Computed values

formula  symmetry  case  theory  min. optical phonon freq. at Γ (imag. as negative) [cm^-1]
Ga2Y2BN5  Imm2  -  MACE-MPA-0 (machine-learned potential)  -578.3
Sc₄BiSb₃Te₄  #107  in the unit cell of Sc₄BiSb₃Se₄  r2SCAN meta-GGA  52.37
LaPdNi4  Cmmm  -  r2SCAN meta-GGA  80.77
Rb₂PdO₂  #71  -  DFT-LDA  73.66